Computed values

formula  symmetry  system  method  remark  result
Ca3Fe4Mo6O24  P-1  -  HSE06  -  sizes of the largest moments within atomic spheres (Fe) 3.38 μB; sizes of the largest moments within atomic spheres (Mo) 0.38 μB
Ta3Pd7Au2  I4/mmm  neutral Ta vacancy (next to 12 Pd), simulation box of 24 atoms  r²SCAN+rVV10+SOC  -  density of states within about 0.4 eV of the Fermi level 0.512 states/eV per atom
wurtzite AlN  -  Cr interstitial defect  r²SCAN with HSE06 band edges  -  zero phonon line (hole capture at charge +1) 2.91 eV; mean phonon energy (hole capture at charge +1) 88 meV; emission peak if radiative (hole capture at charge +1) 2.17 eV
TiNb2N3  Cm  -  r2SCAN  -  formation energy -1.41 eV per atom
C11H18N4S3  P21  -  r²SCAN+rVV10  -  bulk over shear modulus 2.04; longitudinal sound speed 3.49 km/s; transverse sound speed 1.90 km/s; mean sound speed 2.12 km/s; Debye temperature 299 K; minimum lattice thermal conductivity 0.91 W/(m K)
FePt2Sn4  R-3m  -  r2SCAN  -  electrons per atom (filled shells, Fe 3d) 6.6; band centre from the Fermi level (filled shells, Fe 3d) -2.97 eV; electrons per atom (filled shells, Pt 5d) 9.0; band centre from the Fermi level (filled shells, Pt 5d) -4.05 eV; electrons per atom (filled shells, Sn 5s) 1.5; band centre from the Fermi level (filled shells, Sn 5s) -7.60 eV
InAl5N6  R3  -  PET-OMAD-S (machine-learned potential)  -  elastic constant C44 90.93 GPa; Poisson's ratio (Hill average) 0.269; Vickers hardness (empirical estimate) 15.22 GPa; longitudinal speed of sound in a polycrystal 8.793 km/s; transverse speed of sound in a polycrystal 4.946 km/s; elastic Debye temperature 732.1 K
SnIrS3  P21/m  -  r²SCAN+rVV10  -  unscreened plasma energy of free electrons 1.54 eV; least unscreened plasma energy over polarisations 1.18 eV; lowest plasmon 20.12 eV; interband onset 0.46 eV; sunlight absorbed by an opaque piece 60 %; daylight through a 10 nm film 35 %
LaPt2Al  P63/mmc  -  r2SCAN  -  states at the Fermi level per eV per atom of its element (La 5d) 0.54; states at the Fermi level per eV per atom of its element (La 4f) 0.084; states at the Fermi level per eV per atom of its element (Pt 5d) 0.15; states at the Fermi level per eV per atom of its element (Al 3p) 0.55
Ti3SnH  Pm-3m  -  r2SCAN  -  interband ε2 (0.5 eV) 74; interband ε2 (0.75 eV) 47; interband ε2 (1 eV) 36; interband ε2 (1.25 eV) 27; interband ε2 (1.5 eV) 21; interband ε2 (2 eV) 19
Pb4SeTe3  Pm  -  DD-r²SCANH  -  calculated widest gap near the Fermi level 0.729 eV; calculated gap between filled and empty levels 0.729 eV
Hf2PbC MAX phase  -  -  r2SCAN  -  volume 17.9 Å³ per atom
Pd5Pt4Si4  I4/m  -  r2SCAN  -  nearest neighbours (Pt–Si) 2.41 Å; nearest neighbours (Pd–Si) 2.50 Å
La4Ga3Ge  Pmm2  -  r2SCAN  the magnetic order is undecided  largest atomic moment 0.17 μB; magnetisation 0.07 T; size of the spin polarisation at Fermi level 43 %
K2HfBr5Cl  I4mm  -  r²SCAN + SOC  -  valence spin splitting 0.00 meV; valence spin splitting coefficient α 0.05 eV Å; conduction split off energy 0.29 eV; conduction spin splitting 0.00 meV
MoI3  P63/mcm  -  r²SCAN+U+rVV10  -  shear modulus 6 GPa; Young's modulus 16 GPa